Calculated properties

brookite (TiO₂)
functional: r²SCAN
constant-volume heat capacity at 50 K: 4.5 J/(mol K)
constant-volume heat capacity at 100 K: 18.0 J/(mol K)
constant-volume heat capacity at 200 K: 42.0 J/(mol K)
constant-volume heat capacity at 298 K: 55.2 J/(mol K)
constant-volume heat capacity at 600 K: 68.7 J/(mol K)
constant-volume heat capacity at 1000 K: 72.6 J/(mol K)
experiment: heat capacity 53.7 J/(mol K) (brookite, 292 to 322 K)